First-principles data

Ag3RhF6 in C2/m | r²SCAN | magnetic moment 0.00 μB/formula unit